Simulation summary

La3Mg2Ga (P-3m1) by r²SCAN → closest La–Ga contact distance 3.33 angstrom, closest La–Mg contact distance 3.33 angstrom